Simulation summary

| Crystal | Symmetry | Theory | Remark | Result |
|---|---|---|---|---|
| B20 CrGe | - | r²SCAN | doubtful | cell volume 111.2 Å³; number of atoms in the cell 8 |
| Nb4GaC2 | R-3m | PET-MAD-S 1.6 (machine-learned potential) | - | cell volume (hexagonal axes, Z = 3) 302.2 Å³ |
| Mg$_2$K$_2$Se$_2$S | C2/m, No. 12 | r2SCAN+rVV10 | - | cell volume (Z = 2) 385.0 Å³; volume per atom 27.50 Å³ |
| B$_4$PSb$_3$ | Amm2, No. 38 | GGA-PBE | - | cell volume 266.2 Å³; number of formula units Z 2 |